r2SCAN gives tetragonal Eu1 La1 Po2 [No. 123] a volume of the unit cell of 148.2 Å³ and a number of atoms in the cell of 4.

HISS gives orthorhombic cobalt molybdenum nitride Co3MoN4 [No. 31] (remark: doubtful: it relaxed to a cell whose proportions differ from the given one's by over 8%) a volume of the unit cell (16 atoms) of 156.9 Å³ and a volume per atom of 9.809 Å³.

PBEsol predicts that rhombohedral intermetallic Ba2RhAu [No. 160] has a unit-cell volume (hexagonal axes) of 441.5 Å³ and a number of atoms in the cell of 12.

r2SCAN+D4 gives tetragonal Ag1 F20 Li3 Te4 [No. 82] a unit cell volume (Z = 2) of 781.2 Å³ and a volume per atom of 13.95 Å³.

PBE gives monoclinic tungsten molybdenum nitride WMo7N8 [No. 10] a unit cell volume of 161.6 Å³, a number of formula units Z of 1 and a volume per atom of 10.10 Å³.

r2SCAN predicts that NaCaYS3 [Imm2] has a unit cell volume of 270.4 Å³, a number of atoms in the cell of 12 and a volume per atom of 22.53 Å³.

r2SCAN predicts that KAsO2 [Ibam] has a unit cell volume (Z = 8) of 588.2 Å³.

PBEsol gives trigonal intermetallic Au2CuSn3 [No. 164] a unit cell volume (12 atoms) of 252.9 Å³.

PET-OMat-S (machine-learned potential) gives Mn2Al3Cd9 [C2] a cell volume of 550.3 Å³, a number of atoms in the cell of 28 and a volume per atom of 19.65 Å³.

r2SCAN+rVV10 predicts that BeI2 [I41/acd] has a volume of the unit cell of 3164 Å³, a number of atoms in the cell of 96 and a volume per atom of 32.96 Å³.

PET-OMat-S (machine-learned potential) gives monoclinic Ga2Se3 a cell volume V (Z = 4) of 524.4 Å³.

r2SCAN+D4 predicts that monoclinic Bi4 S1 Te5 [No. 8] has a volume of the unit cell of 680.2 Å³ and a number of formula units Z of 2.

MACE-MPA-0 (machine-learned potential) gives monoclinic Ba2 O4 Si1 [No. 11] a cell volume (Z = 2) of 261.7 Å³.

revPBE+D3 predicts that MnP-type PtGe has a unit cell volume (8 atoms) of 127.9 Å³.

PET-OMat-S (machine-learned potential) predicts that hexagonal intermetallic Ti2Sn [No. 194] has a cell volume V (6 atoms) of 110.5 Å³ and a volume per atom of 18.41 Å³.

r2SCAN predicts that hexagonal scandium phosphide ScP [No. 187] has a cell volume V (2 atoms) of 39.14 Å³.

rVV10 gives monoclinic Hf2 S3 Se5 Sn2 [No. 8] a unit-cell volume of 614.2 Å³ and a number of formula units Z of 2.

PBE gives monoclinic N4 P1 Sc5 [No. 12] a unit cell volume (Z = 2) of 260.4 Å³.

HSE06 gives monoclinic C3 N1 Sc1 Sn3 [No. 6] a unit cell volume (8 atoms) of 124.9 Å³.

PBEsol gives La2Ru2Ga [C2/c] a volume of the conventional unit cell of 422.1 Å³, a number of atoms in the cell of 20 and a volume per atom of 21.11 Å³.

PBEsol predicts that CsClF6 [R-3m] (remark: doubtful: two programs disagree under PBEsol) has a unit-cell volume (hexagonal axes, 24 atoms) of 439.7 Å³.

optB86b-vdW predicts that Ta5Rh [P4/mmm] has a cell volume (6 atoms) of 103.3 Å³ and a volume per atom of 17.21 Å³.

r2SCAN gives orthorhombic Cl1 O4 Pb1 Re1 [No. 31] a cell volume V of 243.9 Å³ and a number of formula units Z of 2.

PBEsol predicts that rhombohedral Pb3 Pt1 S7 Te1 [No. 160] has a cell volume V (hexagonal axes) of 909.8 Å³ and a number of formula units Z of 3.